Calculated properties

formula & space group & theory & remark & result \\
\hline
rhombohedral ordered Cd0.6Hg0.4Se0.2Te0.8 & R3m & PBEsol & - & conventional cell volume (hexagonal axes) 994.9 Å³; number of atoms in the cell 30; volume per atom 33.16 Å³ \\
monoclinic Ca3IrO6 & P21/c & r2SCAN & - & unit cell volume (20 atoms) 255.6 Å³; volume per atom 12.78 Å³ \\
matlockite-type SrFCl & P4/nmm & LDA & - & unit cell volume 110.1 Å³; number of formula units Z 2; volume per atom 18.35 Å³ \\
SrInGe & C2/m & r2SCAN & - & cell volume V (12 atoms) 326.3 Å³; volume per atom 27.19 Å³ \\
cubic Ag9GaTe2S4 & P213 & r2SCAN+rVV10 & - & volume of the unit cell (64 atoms) 1341 Å³ \\
cubic Ti4Co16CuNi3 & P-43m & r2SCAN & doubtful & cell volume V 284.2 Å³; number of formula units Z 1 \\
cubic PbVO3 & Pm-3m & PBE & - & unit cell volume (5 atoms) 59.12 Å³ \\
orthorhombic PtSi & Pnma & PET-OMat-S (machine-learned potential) & - & unit cell volume 122.5 Å³; number of formula units Z 4 \\
B-Nb2O5 & C2/c & PBEsol & - & unit cell volume (28 atoms) 336.0 Å³ \\
tetragonal In2GaAl2N5 & I-4m2 & PET-OMAD-S+D3(BJ) (machine-learned potential) & - & unit cell volume 245.8 Å³; number of formula units Z 2 \\
Hf3Te2 & I4/mmm & rev-vdW-DF2 & - & volume of the unit cell 245.1 Å³; number of atoms in the cell 10 \\
monoclinic Mo3S5Se & Cm & PET-OMAD-S+D3(BJ) (machine-learned potential) & - & cell volume V 298.3 Å³; number of formula units Z 2 \\
Ti3Rh4Cu & P4/mmm & r2SCAN & - & volume of the unit cell (Z = 1) 113.0 Å³ \\
orthorhombic NiAuSi2 & Pmn21 & PET-OMat-S (machine-learned potential) & - & volume of the conventional unit cell 120.6 Å³; number of atoms in the cell 8; volume per atom 15.08 Å³ \\
tetragonal MgY2ScO & P4/mmm & SevenNet-0 (machine-learned potential) & - & unit cell volume (Z = 1) 104.9 Å³; volume per atom 20.98 Å³ \\
tetragonal Mg3Sn5O8 & P4mm & PBE+D3(BJ) & - & unit cell volume (16 atoms) 275.3 Å³ \\
NbMoAg2Al4 & P-4m2 & HSE06 & - & cell volume V (8 atoms) 128.1 Å³ \\
orthorhombic Ga2AlNSb2 & Imm2 & mBEEF & - & cell volume 253.6 Å³; number of atoms in the cell 12 \\
triclinic In2CrTiF8 & P-1 & r2SCAN+U+rVV10 & - & unit-cell volume 171.7 Å³; number of atoms in the cell 12 \\
hexagonal ZrFe6Ge6 & P6/mmm & r2SCAN & - & conventional cell volume (13 atoms) 180.7 Å³ \\
trigonal NiCu3Al2 & P-3m1 & PET-OMat-S (machine-learned potential) & - & unit cell volume 76.48 Å³; number of atoms in the cell 6; volume per atom 12.75 Å³ \\
rhombohedral BaSrAsBr & R3m & PET-MAD-S 1.6 (machine-learned potential) & - & volume of the conventional unit cell (hexagonal axes, Z = 3) 431.2 Å³ \\
monoclinic Ni3AgSn3 & Cm & MACE-MPA-0 (machine-learned potential) & - & unit cell volume (Z = 2) 248.2 Å³; volume per atom 17.73 Å³ \\
ilmenite-type NaNbO3 & R-3 & PBEsol & - & cell volume (hexagonal axes, Z = 6) 384.7 Å³ \\